When Cd4 Hg1 S2 Se3 [Cm] is calculated with PET-OMAD-S (machine-learned potential), the unit cell volume (20 atoms) is 536.8 Å³ and the volume per atom is 26.84 Å³.

When Li₂AuAs (lithium gold arsenide) [Fm-3m] is calculated with PBE+D4, the volume of the unit cell (Z = 4) is 233.5 Å³.

When PbCdTe₂ (lead cadmium telluride) [P3m1] is calculated with PET-OMat-S (machine-learned potential), the unit cell volume (4 atoms) is 168.6 Å³.

We ran HSE06 on Ag1 Al3 As2 Te2 [P-4m2] and found that its cell volume V is 213.1 Å³, its number of atoms in the cell is 8 and its volume per atom is 26.64 Å³.

We ran r2SCAN+rVV10 on PdS2Cl6 [P-1] and found that its cell volume is 223.7 Å³ and its number of atoms in the cell is 9.

When CaScZnGa intermetallic [F-43m] is calculated with PBEsol, the cell volume V is 327.3 Å³ and the number of atoms in the cell is 16.

We ran PBEsol on LaCu4Ga [Cmmm] and found that its volume of the unit cell (Z = 2) is 188.6 Å³ and its volume per atom is 15.72 Å³.

When Br1 Cd2 I3 [Cmc2₁] is calculated with HSE06, the conventional cell volume is 1200 Å³, the number of formula units Z is 4 and the volume per atom is 50.02 Å³.